Simulation summary

compound; space group; method; remark; result
Nb2O5; I4/mmm, No. 139; MACE-MPA-0 (machine-learned potential); -; volume of the unit cell (Z = 2) 272.2 Å³
MgSeO4; Cmcm; PBE+U; -; "unit-cell volume 307.3 Å³; number of formula units Z 4; volume per atom 12.80 Å³"
Ca3Ni3Bi4; I-43d, No. 220; r2SCAN+rVV10; -; "volume of the unit cell 933.2 Å³; number of formula units Z 4"
BaTiSe3; I4/mcm; PET-MAD-S 1.6 (machine-learned potential); -; unit cell volume (20 atoms) 516.9 Å³
PdAl; P213; r2SCAN+rVV10; -; "unit cell volume 114.1 Å³; number of atoms in the cell 8"
diamond cubic Pb; -; LDA; -; "volume of the unit cell 297.1 Å³; number of atoms in the cell 8"
NaGdCu8Mg2Si4Te4Se12; Pm, No. 6; r²SCAN; -; cell volume V (32 atoms) 753.0 Å³
HgI; I4/mmm, No. 139; PET-OMAD-S+D3(BJ) (machine-learned potential); doubtful: it relaxed to a cell whose proportions differ from the given one's by over 8%; "cell volume 250.3 Å³; number of atoms in the cell 8"